## Tm2OS2 (No. 14)
r²SCAN results
electron Fröhlich coupling constant: 3.29
binding energy of the electron polaron: 151 meV
electron-polaron mass m_pol: 5.9 m_e
valence-band Fröhlich constant: 2.02
binding energy E_pol of a hole polaron: 92 meV

## Sr3BCNCl2 (No. 62)
r²SCAN results
electron Fröhlich coupling constant: 2.33
binding energy of the electron polaron: 96 meV
electron-polaron mass m_pol: 1.0 m_e
mean polar LO phonon energy: 40 meV